DFT results

Crystal & Symmetry & Case & Functional & Remark & Result \\
\hline
rutile zinc(II) fluoride & P4$_2$/mnm & zinc-site scandium & r²SCAN with HSE06 band edges & further charges may be stable & unpaired electrons (charge +1) 0.00; unpaired electrons (charge 0) 1 \\
Sr2LaGaO5 & Fmmm & La on Sr's site, site 8g at 0.17 0 0 & r²SCAN with HSE06 band edges & further charges may be stable & unpaired electrons (charge +1) 0.00; unpaired electrons (charge 0) 1 \\
thallous formate & Pnna & oxygen-site nitrogen & r²SCAN with HSE06 band edges & - & unpaired electrons (charge +1) 0.00; unpaired electrons (charge 0) 1; unpaired electrons (charge -1) 0.00 \\
Ca$_3$Ge$_2$P$_4$ & P2$_1$/c & germanium-site vacancy, atomic position 4e: 0.21, 0.63, 0.03 & r²SCAN with HSE06 band edges & - & unpaired electrons (charge +2) 0.00; unpaired electrons (charge 0) 0.00; unpaired electrons (charge -2) 0.00; unpaired electrons (charge -3) 1 \\
CuBSe$_2$ & Pna2$_1$ & boron-site vacancy & r²SCAN with HSE06 band edges & - & unpaired electrons (charge 0) 1; unpaired electrons (charge -2) 1; unpaired electrons (charge -3) 0.00 \\
scheelite-type lutetium vanadate & - & oxygen-site vacancy & r²SCAN with HSE06 band edges & - & unpaired electrons (charge +2) 0.00; unpaired electrons (charge +1) 1 \\
YAlTeO6 & P-31c & O vacancy & r²SCAN with HSE06 band edges & further charges may be stable & unpaired electrons (charge +2) 0.00; unpaired electrons (charge +1) 1; unpaired electrons (charge 0) 0.00 \\
As$_2$SO$_6$ & P2$_1$2$_1$2 & arsenic-site aluminum & r²SCAN+rVV10 with HSE06 band edges & further charges may be stable & unpaired electrons (charge 0) 0.00; unpaired electrons (charge -1) 1; unpaired electrons (charge -2) 0.00 \\
palladium(II) selenate & C2/c & palladium-site cobalt & r²SCAN with HSE06 band edges & - & unpaired electrons (charge 0) 3; unpaired electrons (charge -1) 2; unpaired electrons (charge -2) 1 \\
Y$_4$Ti$_3$GeO$_{14}$ & R-3m & yttrium-site magnesium, crystallographic site 3a located at 0, 0, 0 & r²SCAN with HSE06 band edges & - & unpaired electrons (charge +2) 1; unpaired electrons (charge +1) 0.00; unpaired electrons (charge 0) 1; unpaired electrons (charge -1) 0.00 \\